FeTaN2 (space group P6_3/mmc, No. 194), double counting: fixed, bands: pbesol, kelvin: 600 by PBEsol+DMFT at 600 K with a fixed double counting, paramagnetic, with an assumed rate for phonons -> paramagnetic ρ_DMFT(600 K) 174 uOhm cm, thermopower S (DMFT, PM phase, 600 K) 7 uV/K